Computed values

With DFT (r2SCAN), we obtain for Cr5Rh6Al (space group Immm, no. 71) a unit cell volume (Z = 2) of 325.9 Å³.
With PET-OMat-S (machine-learned potential), we obtain for La4PdIrSn8 (space group Cm, no. 8) a unit cell volume of 765.2 Å³ and a number of atoms in the cell of 28.
Calculations on Sr2SnO2S2 (space group C2/m, no. 12) with PBEsol+D3 yield a unit cell volume (Z = 2) of 273.1 Å³.
Calculations on UNbO4(OH)2 (space group P21, no. 4) with r2SCAN+rVV10 yield a unit cell volume of 240.6 Å³, a number of atoms in the cell of 20 and a volume per atom of 12.03 Å³.
Calculations on HfZrC2 (space group R-3m, no. 166) with PET-OMAD-S (machine-learned potential) yield a unit cell volume (hexagonal axes) of 299.6 Å³ and a number of formula units Z of 6.
Calculations on PbI2 (space group P-3m1, no. 164) with DFT (LDA) yield a unit cell volume of 117.4 Å³ and a number of formula units Z of 1.
With revPBE, we obtain for YScInN3 (space group I4mm, no. 107) a unit cell volume of 162.1 Å³ and a number of atoms in the cell of 12.
Calculations on Sc2RuNi (space group P4/mmm, no. 123) with BEEF-vdW yield a unit cell volume (Z = 1) of 65.36 Å³ and a volume per atom of 16.34 Å³.
With optB86b-vdW, we obtain for ScTiSi (space group P4/nmm) a unit cell volume of 107.1 Å³ and a number of atoms in the cell of 6.
Calculations on CaMg2Sb2 (space group P-3m1, no. 164) with DFT (PBE) yield a unit cell volume of 144.0 Å³ and a number of atoms in the cell of 5.
With SCAN, we obtain for WP (space group P-6m2) a unit cell volume (2 atoms) of 28.54 Å³.
Calculations on Sc4PdAu2Ga (space group R-3m, no. 166) with HSE12s yield a unit cell volume (hexagonal axes, 24 atoms) of 458.5 Å³.
Calculations on TaPO2N2 (space group Cmcm, no. 63) with r2SCAN+rVV10 yield a unit cell volume (Z = 4) of 270.5 Å³.
With GFN1-xTB (tight binding), we obtain for Al8PAs7 (space group Pm, no. 6) a unit cell volume of 345.8 Å³, a number of formula units Z of 1 and a volume per atom of 21.61 Å³.
With DFT (PBEsol), we obtain for GeO2 (space group C2221, no. 20) a unit cell volume of 391.7 Å³ and a number of atoms in the cell of 24.
Calculations on Mo4NbN4 (space group I4/m, no. 87) with SOGGA11 yield a unit cell volume of 190.9 Å³, a number of atoms in the cell of 18 and a volume per atom of 10.61 Å³.